NaTl3Np3S8 [R-3m] by r²SCAN+rVV10 => nearest-neighbour bond length d(Np–S) 2.68 Å, nearest-neighbour bond length d(Na–S) 2.85 Å, nearest-neighbour bond length d(Tl–S) 3.17 Å
TiMnCu4In2 [P4/mmm] by DFT (r2SCAN) => nearest-neighbour bond length d(Cu–In) 2.68 Å, nearest-neighbour bond length d(Mn–Cu) 2.68 Å, nearest-neighbour bond length d(Ti–Cu) 2.68 Å
MgScInSe3 [Cmcm] by r²SCAN+rVV10 => nearest-neighbour bond length d(Mg–Se) 2.49 Å, nearest-neighbour bond length d(Sc–Se) 2.74 Å, nearest-neighbour bond length d(In–Se) 3.10 Å
Rh3PdGe2 [Pmc2_1] by DFT (r2SCAN) => nearest-neighbour bond length d(Rh–Ge) 2.43 Å, nearest-neighbour bond length d(Pd–Ge) 2.57 Å
RbCuScBr6 [P1] by r²SCAN+U+rVV10 => nearest-neighbour bond length d(Cu–Br) 2.43 Å, nearest-neighbour bond length d(Sc–Br) 2.52 Å, nearest-neighbour bond length d(Rb–Br) 3.36 Å
GdAgW2O8 [C2/m] by DFT (r2SCAN) => nearest-neighbour bond length d(W–O) 1.77 Å, nearest-neighbour bond length d(Gd–O) 2.32 Å, nearest-neighbour bond length d(Ag–O) 2.34 Å
β-V2N [P-31m] by DFT (r2SCAN) => nearest-neighbour bond length d(V–N) 1.98 Å
Am5Ru2O12 [C2/m] by DFT (r2SCAN) => nearest-neighbour bond length d(Ru–O) 1.98 Å, nearest-neighbour bond length d(Am–O) 2.31 Å